{"compound": "2D heterostructure PtSe2/PtTeS", "method": "r²SCAN+rVV10", "interlayer binding energy [meV/Å^2]": 15.91, "d_interlayer [Å]": 3.219, "interlayer dipole step [eV]": -0.258}
{"compound": "MoTeSe on HfSe2", "method": "r²SCAN+rVV10", "interlayer binding energy [meV/Å^2]": 15.5, "d_interlayer [Å]": 3.48, "interlayer dipole step [eV]": -0.0234}
{"compound": "SnS on GaSe", "method": "r²SCAN+rVV10", "interlayer binding energy [meV/Å^2]": 15.04, "d_interlayer [Å]": 3.509, "interlayer dipole step [eV]": 0.062}
{"compound": "BiOBr on Bi2Te3", "method": "r²SCAN+rVV10", "interlayer binding energy [meV/Å^2]": 11.8, "d_interlayer [Å]": 3.59}
{"compound": "2D heterostructure WSSe/MoxW1−xS2 (x = 0.25)", "method": "r²SCAN+rVV10", "interlayer binding energy [meV/Å^2]": 18.05, "d_interlayer [Å]": 3.474, "interlayer dipole step [eV]": -0.065}
{"compound": "2D heterostructure PtSTe/HfSeS", "method": "r²SCAN+rVV10", "interlayer binding energy [meV/Å^2]": 14.31, "d_interlayer [Å]": 3.563, "interlayer dipole step [eV]": -0.154}
{"compound": "2D heterostructure InSe/HfNBr", "method": "r²SCAN+rVV10", "interlayer binding energy [meV/Å^2]": 12.45, "d_interlayer [Å]": 3.496, "interlayer dipole step [eV]": 0.086}
{"compound": "2D heterostructure In2Se3-tet/MgAl2Se4", "method": "r²SCAN+rVV10", "interlayer binding energy [meV/Å^2]": 11.54, "d_interlayer [Å]": 3.567, "interlayer dipole step [eV]": 0.039}
{"compound": "2D heterostructure CdPSe3/MoSe2", "method": "r²SCAN+rVV10", "interlayer binding energy [meV/Å^2]": 14.80, "d_interlayer [Å]": 3.537, "interlayer dipole step [eV]": -0.035}
{"compound": "Mg(OH)2 on MoSi2N4", "method": "r²SCAN+rVV10", "interlayer binding energy [meV/Å^2]": 16.0, "d_interlayer [Å]": 2.27, "interlayer dipole step [eV]": 0.0250}
{"compound": "2D heterostructure BiI3/InSe", "method": "r²SCAN+rVV10", "interlayer binding energy [meV/Å^2]": 10.05, "d_interlayer [Å]": 3.662, "interlayer dipole step [eV]": -0.008}
{"compound": "2D heterostructure ZrNBr/PtTeS", "method": "r²SCAN+rVV10", "interlayer binding energy [meV/Å^2]": 13.8, "d_interlayer [Å]": 3.41, "interlayer dipole step [eV]": -0.146}
{"compound": "MoSi2N4 on PbFI", "method": "r²SCAN+rVV10", "interlayer binding energy [meV/Å^2]": 14.1, "d_interlayer [Å]": 3.56, "interlayer dipole step [eV]": -0.0102}
{"compound": "2D heterostructure PtS2/BiBrTe", "method": "r²SCAN+rVV10", "interlayer binding energy [meV/Å^2]": 13.10, "d_interlayer [Å]": 3.503, "interlayer dipole step [eV]": 0.122}
{"compound": "2D heterostructure MoSTe/MoxW1−xS2 (x = 0.75)", "method": "r²SCAN+rVV10", "interlayer binding energy [meV/Å^2]": 17.93, "d_interlayer [Å]": 3.726, "interlayer dipole step [eV]": -0.113}
{"compound": "2D heterostructure MoxW1−xTe2 (x = 0.5)/WSe2", "method": "r²SCAN+rVV10", "interlayer binding energy [meV/Å^2]": 17.37, "d_interlayer [Å]": 3.732, "interlayer dipole step [eV]": -0.047}